{"formula": "MnP-type IrSi(001) surface", "sg": "#62", "case": "12.5 Å film", "xc": "PBEsol", "surface energy [J/m²]": 2.50}
{"formula": "PdTh2N2(001) surface", "sg": "#139", "xc": "r²SCAN", "surface energy [J/m²]": 0.92}
{"formula": "Ti2MoAl", "sg": "I4/mmm", "case": "(001) surface", "xc": "r²SCAN", "surface energy [J/m²]": 2.45}
{"formula": "FeCoNi2(110) surface", "sg": "#47", "case": "6.0 Å film", "xc": "PW91", "remark": "doubtful: it includes the strain energy of another functional's geometry", "surface energy [J/m²]": 2.29}
{"formula": "Nb2Si", "sg": "I4/mcm", "case": "(112) surface", "xc": "r²SCAN", "surface energy [J/m²]": 2.44}
{"formula": "InZrTe2", "sg": "R3m", "case": "(01-18) surface", "xc": "r²SCAN+rVV10", "remark": "perhaps lowered by a distortion", "surface energy [J/m²]": 0.43}
{"formula": "TiCrSi2(100) surface", "sg": "#44", "case": "5.9 Å film", "xc": "PBEsol", "remark": "doubtful", "surface energy [J/m²]": 2.20}
{"formula": "RbCuTe(100) surface", "sg": "#129", "case": "11.8 Å film", "xc": "PBEsol", "remark": "doubtful: it includes the strain energy of another functional's geometry", "surface energy [J/m²]": 0.20}
{"formula": "LaCoSi3(101) surface", "sg": "#107", "case": "no spin", "xc": "r²SCAN", "surface energy [J/m²]": 1.43}
{"formula": "CdSn2Cl6", "sg": "R-3m", "case": "(10-17) surface", "xc": "r²SCAN+rVV10", "surface energy [J/m²]": 0.15}
{"formula": "La5Tl2(101) surface", "sg": "#139", "xc": "PBE", "surface energy [J/m²]": 0.76}
{"formula": "HgZr2TiS6(0001) surface", "sg": "#164", "xc": "r²SCAN", "surface energy [J/m²]": 0.04}
{"formula": "TiNbSi4(100) surface", "sg": "#51", "case": "7.1 Å film", "xc": "PET-MAD-S 1.6 (machine-learned potential)", "surface energy [J/m²]": 1.80}
{"formula": "ZrNi2As(100) surface", "sg": "#225", "case": "no spin", "xc": "PBE", "surface energy [J/m²]": 0.37}
{"formula": "Ce2H(NH2)N2(001) surface", "sg": "#6", "case": "another cut", "xc": "r²SCAN+rVV10", "remark": "may be polar", "surface energy [J/m²]": 0.74}
{"formula": "Mg3SSeTe(11-20) surface", "sg": "#156", "case": "10.6 Å film", "xc": "PBE", "remark": "doubtful: it includes the strain energy of another functional's geometry", "surface energy [J/m²]": 0.34}